Computed values

BiCuZrS4 [Imma] by DFT (r2SCAN) → frequency of the highest polar LO mode 336 cm^-1
BaNbVO6 [P3, No. 143] by DFT (r2SCAN) → vib. free energy (50 K) 67 meV/atom, vib. free energy (100 K) 65 meV/atom, vib. free energy (200 K) 54 meV/atom, vib. free energy (298 K) 35 meV/atom, vib. free energy (600 K) -58 meV/atom, vib. free energy (1000 K) -236 meV/atom
AuSbTe3 [P21/m, No. 11] by r²SCAN+rVV10 → V/N 27.9 A^3/atom
MgWC2 (01-15) [R-3m, No. 166] by DFT (r2SCAN) → work function 3.43 eV
FeRuS2 [P-4m2], 99Ru Mössbauer spectrum by r²SCAN+rVV10 → Ru isomer shift relative to Ru metal -0.42 mm/s, quadrupolar coupling constant at the Ru nucleus 0.11 mm/s, Ru-site V_zz 1.40 ×10²¹ V/m², Ru-site field-gradient asymmetry parameter 0.00
KY2CuS4 [Cmcm, No. 63] by r²SCAN + spin-orbit coupling (remark: The undoped crystal's own electrons and holes change the coefficient by 10 μV/K or more up to 10¹⁸ per cm³ at 900 K, and the second set's often at heavier doping and lower temperature too. Those values hang on the gap, and on giving electrons and holes the same relaxation time. r2SCAN usually makes a gap too narrow) → thermopower of the undoped material at 600 K assuming DOS-proportional scattering -708 uV/K, thermopower of the undoped material at 900 K assuming DOS-proportional scattering -579 uV/K
Ti4CuAl3 [Pmma] by DFT (r2SCAN) → mean atoms-in-molecules (AIM) charge on Ti 0.85 e, mean atoms-in-molecules (AIM) charge on Cu -1.32 e, mean atoms-in-molecules (AIM) charge on Al -0.69 e
MoGa4 [Im-3m, No. 229] by DFT (r2SCAN) → V/N 19.9 A^3/atom